DFT results

At the r²SCAN level, orthorhombic As1 Ca1 Cu1 O5 (space group P2_12_12_1, no. 19) shows an elastic modulus c44 of 28.2 GPa, an elastic modulus c55 of 42.7 GPa and an elastic modulus c66 of 46.9 GPa.

At the r2SCAN shifted to the HSE06 gap level, orthorhombic K2 Np1 O5 Rb1 (space group Immm, no. 71) shows a refractive index for 589 nm light polarised parallel to the a-axis of 1.88, a nb(589 nm) of 1.88 and a RI at 589 nm (along c) of 1.90.

At the PBE0 level, the F-N pair (F_O–N_O) in theta-alumina shows a pairing energy for F_O^{+} + N_O^{+} → (F_O-N_O)^{2+} (positive = bound) of -0.48 eV, a pairing energy for F_O^{+} + N_O^{0} → (F_O-N_O)^{+} (positive = bound) of 0.06 eV, a pairing energy for F_O^{+} + N_O^{-} → (F_O-N_O)^{0} (positive = bound) of 0.88 eV and a pairing energy for F_O^{-} + N_O^{-} → (F_O-N_O)^{2-} (positive = bound) of 0.11 eV.

According to v2-sregTM, beta-TiIr (space group Pm-3m, no. 221) has an optical reflectance for 589 nm light of 44.76 %, a refractive index at 589 nm of 3.874, an extinction coefficient k at 589 nm of 2.073, a refractive index at 193 nm of 1.058 and an extinction coefficient k at 193 nm of 2.530.

At the r²SCAN level, tetragonal Pt9 Rh1 V2 (space group P4/mmm, no. 123) shows a magnetic moment per atom of 0.12 μB/atom.

According to r2SCAN+rVV10 with HSE06 band edges, an O-for-Bi substitution (O_Bi) in monoclinic Bi1 Ca2 F1 (space group P2_1/c, no. 14) (defect formation energy minimized over growth conditions) has a formation energy (EF = Eg/2) of 2.37 eV.

According to r2SCAN+rVV10, CdHg2MnS4 (space group Cm) (remark: not the ground state) has a maximum site-projected spin moment of 4.409 μ_B.

According to r2SCAN+rVV10 and r2SCAN, BaAgP (space group P63/mmc) has an electron Fröhlich coupling constant of 0.780, a polaron binding energy E_pol (electron) of 20 meV, a polaron-renormalized electron effective mass of 0.54 m_e, a Fröhlich α (holes) of 0.521, a polaron binding energy Ep (holes) of 14 meV and a hole polaron effective mass of 0.22 m_e.

At the r2SCAN+rVV10 level, monoclinic C40H32N2O2 (space group C2, no. 5) shows an E_hull of 154 meV per atom, an energy of cohesion of 5.31 eV/atom and a crystal density of 1.34 g/cm³.

According to r²SCAN, cubic Ca1 Fe4 P12 (space group Im-3, no. 204) has an unscreened plasma frequency of 1.39 eV, a root-mean-square Fermi velocity of 1.59 ×10⁵ m/s, an interconnect figure of merit ρλ of 52.6 ×10⁻¹⁶ Ω m² and a spin polarization of the current of 18 %.

At the r²SCAN level, tetragonal As2 Dy1 Ni4 (space group P4_2/mnm, no. 136) shows a main component Vzz of the EFG tensor at Ni of -1.62 ×10²¹ V/m², a (Vxx − Vyy)/Vzz at the Ni site of 0.03, an abs(CQ) for Ni of 6.34 MHz, a highest ν_NQR(Ni) of 3.17 MHz, a main component Vzz of the EFG tensor at As of 6.95 ×10²¹ V/m² and a (Vxx − Vyy)/Vzz at the As site of 0.76.

At the r²SCAN level, tetragonal Cl5 K2 S1 Ta1 (space group I4mm, no. 107) shows a lowest Γ-point phonon frequency excluding acoustic modes (imaginary reported as negative) of -44.68 1/cm, an ε∞ (isotropic average) of 3.167, a long-wavelength refractive index n∞ averaged over polarisation directions of 1.780 and a birefringence n∥ − n⊥ relative to the optic axis of 0.070.

At the HSE level, the (01-12) surface of Sr3YCoO6 (space group R-3c) (ending in half a plane of Co over O, from the bulk band edges) shows a surface ionization potential of 5.26 eV.

According to PBEsol+DMFT, trigonal Pt1 S2 Se2 Ti1 (space group P-3m1, no. 164) has a max. long-lived d moment (PM state) of 0.034 μ_B, a max. instantaneous d moment of 1.470 μ_B and an effective mass enhancement of 1.103.

At the r²SCAN level, tetragonal Au4 Mn1 Y1 (space group P4/mmm, no. 123) shows a closest Au–Au contact distance of 2.74 Å, a shortest Mn–Au bond length of 2.83 Å and a shortest Y–Au bond length of 3.00 Å.

According to SevenNet-0 (machine-learned potential), tetragonal Ir10 Ni1 Pt1 (space group I4/mmm, no. 139) has a polycrystalline shear modulus in the Voigt-Reuss-Hill approximation of 68.02 GPa, a Hill Young's modulus EH of 191.1 GPa, a highest zone-center phonon frequency of the computed cell of 179.1 1/cm, an energy relative to the composition-weighted average of Ir5Pt and Ir5Ni in their P4/mmm forms of -6.228 meV per atom, a Poisson's ratio (Voigt–Reuss–Hill average) of 0.404 and a longitudinal wave velocity of the polycrystalline aggregate of 4.510 km/s.